- SrPt3Ga2 [P6/mmm]: DFT (r2SCAN) volume 18 A^3/atom
- Ba2PbWO6 [R-3]: r²SCAN, averaged at 300 K direction-averaged hole mass 0.49 m_e
- La$_2$Cu$_2$I [P$\bar{6}$m2]: DFT (r2SCAN) volume 28 A^3/atom
- CeHgN$_2$ [R$\bar{3}$m], temperature: 300: DFT (r2SCAN) four-phonon contribution to the total scattering rate of heat-carrying phonons at room temperature (BTE, r2SCAN) 10 %, phonon mean free path at which the normalized cumulative κ$_L$ reaches 0.5 (BTE with r2SCAN, T = 300 K) 93.9 nm